Simulation summary

[r²SCAN] cubic Li-Pd-Pt compound LiPd6Pt in Fm-3m, no. 225: volume of the conventional unit cell = 467.2 Å³, number of atoms in the cell = 32
[LAK] tetragonal CdP2Si in I-42d, no. 122: volume of the unit cell = 351.2 Å³, number of formula units Z = 4
[SevenNet-0 (machine-learned potential)] monoclinic Cd2Hg2MgS2Te3 in Cm, no. 8: cell volume V = 631.4 Å³, number of formula units Z = 2
[r²SCAN] SrMg2Cu2 in I4/mmm: unit cell volume = 220.1 Å³, number of atoms in the cell = 10